## Ag2In, (001) thin film, ~12 Å slab cut parallel to the {0001} planes of the hexagonal parent structure
BEEF-vdW results
theoretical Eg: 0.00 eV

## tetragonal La2Ni2Ga in P4/mbm
r²SCAN results
Ni–Ni nearest-neighbor distance: 2.46 Å
shortest La–Ni bond length: 2.83 Å
shortest Ni–Ga bond length: 2.95 Å

## Y2Ni2Zn3 in C2/m
r²SCAN results
stiffness matrix element C44: 72.4 GPa
stiffness matrix element C55: 44.0 GPa
stiffness matrix element C66: 32.5 GPa
stiffness matrix element C15: 5.2 GPa
stiffness matrix element C25: -2.0 GPa
stiffness matrix element C35: 12.0 GPa

## orthorhombic La3Ir4Ge4 in Immm
r²SCAN results
(ρλ)_max (worst transport axis): 47.5 ×10⁻¹⁶ Ω m²

## monoclinic Y2PaRu2 in C2/c
r²SCAN results
density: 8.82 g/cm^3
energy relative to the most stable decomposition products: 34 meV per atom
E_coh per atom: 5.95 eV per atom
total density of states (TDOS) at EF: 1.06 per eV per atom

## triclinic Tl2U3WO12 in P-1
r2SCAN+U results
magnetization M: 0.00 μB per atom

## amorphous SiAlON (24.9 at.% Si, 15.3 at.% Al, 34.1 at.% O and 25.7 at.% N)
r2SCAN+rVV10 results
remark: a learned potential made the glass
density: 2.92 g/cm^3

## orthorhombic Ca2Fe2Cu in Immm
SevenNet-l3i5 (machine-learned potential) results
remark: not the ground state; doubtful: it relaxed to a cell whose proportions differ from the given one's by over 8%
wavenumber of the lowest-lying optical phonon at the Brillouin zone centre (negative if imaginary): 88.57 cm⁻¹

## WNiSi, (001) film, about 10 Å thick (on the ordered crystal's own axes)
HSE06 results
theoretical Eg: 0.00 eV

## tetragonal TaFeIr2 in P4/mmm
r2SCAN + SOC results
local orbital moment on Fe for spin quantisation along the c axis: 0.059 μ_B

## CoRu4Ga5 in P4/mmm
r2SCAN + SOC results
local orbital moment on Co for spin quantisation along the c axis: 0.048 μ_B

## SrEu2PdO5 in P4/mbm
r²SCAN results
cell volume per atom: 14.1 Å³ per atom

## Au(100) [Fm-3m]/Sc2S3(001) [Fddd]
r2SCAN+rVV10 results
remark: this method failed a lab check: work of separation
work of separation per unit area: 0.985 J/m²

## BaMgGa2Al2 in P-3m1
r²SCAN results
interband part of Im ε(ω) at a photon energy of 3 eV: 11
interband part of Im ε(ω) at a photon energy of 5 eV: 5.5

## tetragonal La2Cu4P3 in I-4m2
PBEsol results
electronic density of states near the Fermi level (within about 0.2 eV): 0.540 states/eV per atom

## trigonal YbMg2RuH8 in P-3m1
r²SCAN results
absolute value of eQV_zz/h at the ruthenium nucleus: 10.3 MHz
highest Ru NQR frequency: 3.09 MHz